Calculated properties

r2SCAN+rVV10 with HSE06 band edges predicts that the point defect As_In in ordered InAs0.5P0.5 (I-42d) has a zero-phonon energy for electron capture at a centre of charge +2 of 0.58 eV, a reorganisation energy λ for electron capture by a centre of charge +2 of 0.21 eV, an average phonon energy ⟨ħω⟩ for electron trapping at a defect of charge +2 of 28 meV, a Huang–Rhys factor S (lower bound, electron capture, q = +2) of 7.6, a classical NMP barrier (e⁻ capture, initial charge state +2) of 0.15 eV and a PL band maximum ħω_max for radiative capture of a CBM electron in charge state +2 of 0.36 eV.
r2SCAN+rVV10 with HSE06 band edges gives Se vacancy in Ba2GeTe2Se2 (P21/m) (remark: further charges may be stable) a zero-phonon energy for electron capture at a centre of charge +2 of 1.07 eV and a classical NMP barrier (e⁻ capture, initial charge state +2) of 0.09 eV.
r2SCAN+rVV10 with HSE06 band edges predicts that the point defect V_P in AgP15 (P-1) (Wyckoff position 2i (0.37, 0.55, 0.63)) (remark: further charges may be stable) has a zero-phonon line energy E_ZPL for capture of a hole by the defect with charge -1 of 0.94 eV, a reorganisation energy λ for hole capture by a centre of charge -1 of 0.17 eV, an average phonon energy for hole capture in charge state -1 of 23 meV, a lower-bound estimate of the Huang–Rhys parameter S for hole trapping in charge state -1 of 7.4, a classical hole capture barrier (q = -1) of 0.85 eV and a peak emission energy Eem for hole capture at charge -1 (if radiative) of 0.77 eV.
r2SCAN with HSE06 band edges predicts that the point defect V_Pd in Ca2PdO4 (Pbam) (remark: further charges may be stable) has a zero-phonon line energy E_ZPL for capture of a hole by the defect with charge -2 of 1.65 eV, a reorganisation energy λ for hole capture by a centre of charge -2 of 0.34 eV, an average phonon energy for hole capture in charge state -2 of 38 meV, a lower-bound estimate of the Huang–Rhys parameter S for hole trapping in charge state -2 of 8.9, a classical hole capture barrier (q = -2) of 1.27 eV and a peak emission energy Eem for hole capture at charge -2 (if radiative) of 1.31 eV.
r2SCAN+rVV10 with HSE06 band edges predicts that the point defect V_Ga in K6Na3GaSb4 (P6_3/mmc) (remark: further charges may be stable) has a zero-phonon line energy E_ZPL for capture of a hole by the defect with charge -1 of 0.98 eV, a reorganisation energy λ for hole capture by a centre of charge -1 of 0.45 eV, an average phonon energy for hole capture in charge state -1 of 12 meV, a lower-bound estimate of the Huang–Rhys parameter S for hole trapping in charge state -1 of 37.4, a classical hole capture barrier (q = -1) of 0.15 eV and a peak emission energy Eem for hole capture at charge -1 (if radiative) of 0.52 eV.
r2SCAN+rVV10 with HSE06 band edges predicts that the point defect Si_As in Ba2SrAs4 (Fdd2) (Wyck. 16b, frac. coords. 0.08 0 0.01) has a zero-phonon line energy E_ZPL for capture of a hole by the defect with charge -1 of 0.75 eV, a reorganisation energy λ for hole capture by a centre of charge -1 of 0.21 eV, an average phonon energy for hole capture in charge state -1 of 22 meV, a lower-bound estimate of the Huang–Rhys parameter S for hole trapping in charge state -1 of 9.5, a classical hole capture barrier (q = -1) of 0.35 eV and a peak emission energy Eem for hole capture at charge -1 (if radiative) of 0.54 eV.
r2SCAN with HSE06 band edges predicts that the point defect N_O in andalusite (Al2SiO5) (on the 4g position, fractional coordinates 0.42, 0.64, 0) (remark: further charges may be stable) has a zero-phonon energy for electron capture at a centre of charge 0 of 4.02 eV, a reorganisation energy λ for electron capture by a centre of charge 0 of 1.44 eV, an average phonon energy ⟨ħω⟩ for electron trapping at a defect of charge 0 of 86 meV, a Huang–Rhys factor S (lower bound, electron capture, q = 0) of 16.9, a classical NMP barrier (e⁻ capture, initial charge state 0) of 1.15 eV and a PL band maximum ħω_max for radiative capture of a CBM electron in charge state 0 of 2.58 eV.
r2SCAN with HSE06 band edges predicts that F on O's site in Ba2MgC6O6N6 (R-3) (remark: further charges may be stable) has a zero-phonon line energy E_ZPL for capture of a hole by the defect with charge -1 of 3.85 eV, a reorganisation energy λ for hole capture by a centre of charge -1 of 2.18 eV, an average phonon energy for hole capture in charge state -1 of 83 meV, a classical hole capture barrier (q = -1) of 0.32 eV, a peak emission energy Eem for hole capture at charge -1 (if radiative) of 1.67 eV and a FWHM at 300 K of the luminescence from hole capture by a centre of charge -1 of 1.04 eV.
r2SCAN with HSE06 band edges predicts that the point defect Ca_In in CaInF5 (C2/c) (remark: further charges may be stable) has a zero-phonon energy for electron capture at a centre of charge 0 of 4.07 eV, a reorganisation energy λ for electron capture by a centre of charge 0 of 2.13 eV, an average phonon energy ⟨ħω⟩ for electron trapping at a defect of charge 0 of 35 meV, a Huang–Rhys factor S (lower bound, electron capture, q = 0) of 60.3, a classical NMP barrier (e⁻ capture, initial charge state 0) of 0.44 eV and a PL band maximum ħω_max for radiative capture of a CBM electron in charge state 0 of 1.94 eV.
r2SCAN+rVV10 with HSE06 band edges gives the point defect H_i in ordered W0.5Mo0.5S2 (Amm2) a zero-phonon line energy E_ZPL for capture of a hole by the defect with charge 0 of 0.96 eV, a reorganisation energy λ for hole capture by a centre of charge 0 of 0.51 eV, a peak emission energy Eem for hole capture at charge 0 (if radiative) of 0.46 eV and a FWHM at 300 K of the luminescence from hole capture by a centre of charge 0 of 0.42 eV.
r2SCAN with HSE06 band edges gives the point defect As_S in sodium tetrasulfide (I-42d) (Wyckoff position 16e at (0.12, 0.65, 0.65)) a zero-phonon line energy E_ZPL for capture of a hole by the defect with charge -1 of 1.74 eV, a reorganisation energy λ for hole capture by a centre of charge -1 of 0.56 eV, an average phonon energy for hole capture in charge state -1 of 26 meV, a lower-bound estimate of the Huang–Rhys parameter S for hole trapping in charge state -1 of 21.9, a classical hole capture barrier (q = -1) of 0.61 eV and a peak emission energy Eem for hole capture at charge -1 (if radiative) of 1.18 eV.
r2SCAN with HSE06 band edges predicts that the point defect N_O in P2Te2O9 (Cc) (Wyck. 4a, frac. coords. 0.48 0.11 0.39) has a zero-phonon energy for electron capture at a centre of charge 0 of 3.27 eV, a reorganisation energy λ for electron capture by a centre of charge 0 of 1.41 eV, an average phonon energy ⟨ħω⟩ for electron trapping at a defect of charge 0 of 57 meV, a Huang–Rhys factor S (lower bound, electron capture, q = 0) of 24.6, a classical NMP barrier (e⁻ capture, initial charge state 0) of 0.61 eV and a PL band maximum ħω_max for radiative capture of a CBM electron in charge state 0 of 1.86 eV.
r2SCAN with HSE06 band edges gives the point defect C_P in yttrium pentaphosphide (P2_1/m) (Wyckoff 4f, x = 0.38, y = 0.59, z = 0.05) a zero-phonon line energy E_ZPL for capture of a hole by the defect with charge -1 of 0.39 eV, a reorganisation energy λ for hole capture by a centre of charge -1 of 0.24 eV, an average phonon energy for hole capture in charge state -1 of 27 meV, a lower-bound estimate of the Huang–Rhys parameter S for hole trapping in charge state -1 of 9.1 and a classical hole capture barrier (q = -1) of 0.02 eV.
r2SCAN with HSE06 band edges gives O vacancy in Zn4P6ON12 (I-43m) (remark: further charges may be stable) a zero-phonon energy for electron capture at a centre of charge +2 of 2.70 eV, a reorganisation energy λ for electron capture by a centre of charge +2 of 1.55 eV, an average phonon energy ⟨ħω⟩ for electron trapping at a defect of charge +2 of 30 meV, a Huang–Rhys factor S (lower bound, electron capture, q = +2) of 51.7, a classical NMP barrier (e⁻ capture, initial charge state +2) of 0.21 eV and a PL band maximum ħω_max for radiative capture of a CBM electron in charge state +2 of 1.15 eV.
r2SCAN with HSE06 band edges gives the point defect V_O in layered perovskite BaLa2In2O7 (8j, frac. coords. 0.31 0.31 0.29) (remark: further charges may be stable) a zero-phonon line energy E_ZPL for capture of a hole by the defect with charge +1 of 2.79 eV, a reorganisation energy λ for hole capture by a centre of charge +1 of 0.82 eV, an average phonon energy for hole capture in charge state +1 of 48 meV, a lower-bound estimate of the Huang–Rhys parameter S for hole trapping in charge state +1 of 17.1, a classical hole capture barrier (q = +1) of 1.19 eV and a peak emission energy Eem for hole capture at charge +1 (if radiative) of 1.97 eV.
DD-RSH-CAM gives the point defect Ti_Al in wurtzite aluminum nitride (P6_3mc) a zero-phonon line energy E_ZPL for capture of a hole by the defect with charge 0 of 3.63 eV, a reorganisation energy λ for hole capture by a centre of charge 0 of 0.93 eV, an average phonon energy for hole capture in charge state 0 of 89 meV and a lower-bound estimate of the Huang–Rhys parameter S for hole trapping in charge state 0 of 10.4.